According to DFT-r2SCAN, Ca3Er4Po2Rh2 (No. 44) (element: F) has a size of the change of volume for each F atom added of 3.3 Å³.